Compound  Space group  Method  Remark  Result
ScAl2As3  P-6m2  DFT-PBEsol  -  unit cell volume 112.3 Å³; number of atoms in the cell 6
Be4Mg2SeTe5  Cm, no. 8  PET-OMAD-S (machine-learned potential)  -  cell volume 588.1 Å³; number of formula units Z 2
CuPtZr4  I422, no. 97  EAM (force field)  -  volume of the unit cell (12 atoms) 235.0 Å³
cubic perovskite GeO3Sr  -  B3LYP  -  conventional cell volume (5 atoms) 56.40 Å³; volume per atom 11.28 Å³
dolomite-type C2CdMgO6  -  DFT (LDA)  -  unit cell volume (hexagonal axes) 301.6 Å³; number of formula units Z 3
Bi2Hf2PdRu  I-42d, no. 122  DFT-r2SCAN  -  cell volume (Z = 4) 528.0 Å³
F6InTl  R-3, no. 148  SOGGA11  doubtful: it relaxed to a cell whose proportions differ from the given one's by over 8%  unit-cell volume (hexagonal axes) 449.1 Å³; number of atoms in the cell 24; volume per atom 18.71 Å³
AsRh4Zn3  P4/mmm, no. 123  r2SCAN+rVV10  -  unit cell volume (8 atoms) 106.2 Å³